Formula  Symmetry  System  Theory  Remark  Result
orthorhombic lanthanum indate  Pnma, orthorhombic  -  r2SCAN  -  maximum directional lattice thermal conductivity at 300 K from the Boltzmann transport equation with r2SCAN 3.93 W/mK
Sr5Bi2O2  P4/mmm  -  r2SCAN+rVV10  -  maximum directional lattice thermal conductivity at 300 K from the Boltzmann transport equation with r2SCAN 2.61 W/mK
Ba4Y3AgAl4O15  Cmc21  -  r2SCAN  -  maximum directional lattice thermal conductivity at 300 K from the Boltzmann transport equation with r2SCAN 1.23 W/mK
PtSnS<sub>4</sub>  P2/m, monoclinic  temperature: 300  r2SCAN+rVV10  -  maximum directional lattice thermal conductivity at 300 K from the Boltzmann transport equation with r2SCAN 41.10 W/mK; lattice contribution to the thermal conductivity at 300 K (directional average, single isotope per element, r2SCAN + BTE) 27.28 W/mK; four-phonon scattering fraction for heat-carrying modes at 300 K from the Boltzmann transport equation with r2SCAN 5.0 %; Λ<sub>50</sub> at 300 K (phonon BTE, r2SCAN) 110.1 nm; κ<sub>L</sub> along a at 300 K (BTE, r2SCAN) 2.07 W/mK; b-axis lattice thermal conductivity at 300 K from the Boltzmann transport equation with r2SCAN 41.10 W/mK
BaSr<sub>3</sub>O<sub>4</sub>  Pm-3m, cubic  -  r2SCAN  -  maximum directional lattice thermal conductivity at 300 K from the Boltzmann transport equation with r2SCAN 4.03 W/mK
CsSn<sub>3</sub>As<sub>3</sub>  Pnma, orthorhombic  temperature: 300  r2SCAN  -  maximum directional lattice thermal conductivity at 300 K from the Boltzmann transport equation with r2SCAN 3.26 W/mK; lattice contribution to the thermal conductivity at 300 K (directional average, single isotope per element, r2SCAN + BTE) 1.39 W/mK; four-phonon scattering fraction for heat-carrying modes at 300 K from the Boltzmann transport equation with r2SCAN 12.9 %; Λ<sub>50</sub> at 300 K (phonon BTE, r2SCAN) 14.3 nm; κ<sub>L</sub> along a at 300 K (BTE, r2SCAN) 0.60 W/mK; b-axis lattice thermal conductivity at 300 K from the Boltzmann transport equation with r2SCAN 3.26 W/mK
Er<sub>2</sub>TeS<sub>2</sub>  Immm, orthorhombic  -  r2SCAN+rVV10  -  maximum directional lattice thermal conductivity at 300 K from the Boltzmann transport equation with r2SCAN 5.12 W/mK
LiMoO<sub>2</sub>  P-1, triclinic  -  r2SCAN  -  maximum directional lattice thermal conductivity at 300 K from the Boltzmann transport equation with r2SCAN 7.05 W/mK
Cu<sub>4</sub>TiSe<sub>4</sub>  P-43m, cubic  temperature: 300  r2SCAN  -  maximum directional lattice thermal conductivity at 300 K from the Boltzmann transport equation with r2SCAN 3.30 W/mK; lattice contribution to the thermal conductivity at 300 K (directional average, single isotope per element, r2SCAN + BTE) 3.31 W/mK; four-phonon scattering fraction for heat-carrying modes at 300 K from the Boltzmann transport equation with r2SCAN 14.4 %; Λ<sub>50</sub> at 300 K (phonon BTE, r2SCAN) 104.3 nm; κ<sub>L</sub> along a at 300 K (BTE, r2SCAN) 3.30 W/mK; b-axis lattice thermal conductivity at 300 K from the Boltzmann transport equation with r2SCAN 3.30 W/mK
InAlO<sub>3</sub>  P6<sub>3</sub>/mmc, hexagonal  -  r2SCAN  -  maximum directional lattice thermal conductivity at 300 K from the Boltzmann transport equation with r2SCAN 30.14 W/mK; lattice thermal conductivity enhancement on isotopic purification at 300 K (r2SCAN) 0.2 %
B<sub>2</sub>BiAs  P-4m2, tetragonal  temperature: 300  r2SCAN+rVV10  -  maximum directional lattice thermal conductivity at 300 K from the Boltzmann transport equation with r2SCAN 175.30 W/mK; lattice contribution to the thermal conductivity at 300 K (directional average, single isotope per element, r2SCAN + BTE) 148.81 W/mK; four-phonon scattering fraction for heat-carrying modes at 300 K from the Boltzmann transport equation with r2SCAN 8.0 %; Λ<sub>50</sub> at 300 K (phonon BTE, r2SCAN) 291.9 nm; κ<sub>L</sub> along a at 300 K (BTE, r2SCAN) 175.30 W/mK; b-axis lattice thermal conductivity at 300 K from the Boltzmann transport equation with r2SCAN 175.30 W/mK
TlCu3S2  P-3m1  temperature: 300  r2SCAN  -  maximum directional lattice thermal conductivity at 300 K from the Boltzmann transport equation with r2SCAN 1.03 W/mK; lattice contribution to the thermal conductivity at 300 K (directional average, single isotope per element, r2SCAN + BTE) 0.84 W/mK; four-phonon scattering fraction for heat-carrying modes at 300 K from the Boltzmann transport equation with r2SCAN 26.6 %; Λ<sub>50</sub> at 300 K (phonon BTE, r2SCAN) 2.8 nm; κ<sub>L</sub> along a at 300 K (BTE, r2SCAN) 1.03 W/mK; b-axis lattice thermal conductivity at 300 K from the Boltzmann transport equation with r2SCAN 1.03 W/mK
NaGe<sub>3</sub>SbTe<sub>5</sub>  R3m, rhombohedral  -  r2SCAN+rVV10  -  maximum directional lattice thermal conductivity at 300 K from the Boltzmann transport equation with r2SCAN 1.27 W/mK
Th<sub>2</sub>Ta<sub>2</sub>ON<sub>4</sub>S<sub>2</sub>  I4/mmm, tetragonal  temperature: 300  r2SCAN  -  maximum directional lattice thermal conductivity at 300 K from the Boltzmann transport equation with r2SCAN 14.29 W/mK; lattice contribution to the thermal conductivity at 300 K (directional average, single isotope per element, r2SCAN + BTE) 10.96 W/mK; four-phonon scattering fraction for heat-carrying modes at 300 K from the Boltzmann transport equation with r2SCAN 5.3 %; Λ<sub>50</sub> at 300 K (phonon BTE, r2SCAN) 36.3 nm; κ<sub>L</sub> along a at 300 K (BTE, r2SCAN) 14.29 W/mK; b-axis lattice thermal conductivity at 300 K from the Boltzmann transport equation with r2SCAN 14.29 W/mK
Sc<sub>2</sub>TeS<sub>2</sub>  Immm, orthorhombic  -  r2SCAN+rVV10  -  maximum directional lattice thermal conductivity at 300 K from the Boltzmann transport equation with r2SCAN 7.97 W/mK
GdMgScO<sub>4</sub>  Pnma, orthorhombic  temperature: 300  r2SCAN  without scattering by spins  maximum directional lattice thermal conductivity at 300 K from the Boltzmann transport equation with r2SCAN 7.54 W/mK; lattice contribution to the thermal conductivity at 300 K (directional average, single isotope per element, r2SCAN + BTE) 4.95 W/mK; κ<sub>L</sub> along a at 300 K (BTE, r2SCAN) 3.69 W/mK; b-axis lattice thermal conductivity at 300 K from the Boltzmann transport equation with r2SCAN 7.54 W/mK; lattice thermal conductivity along the c axis at 300 K (BTE, r2SCAN) 3.50 W/mK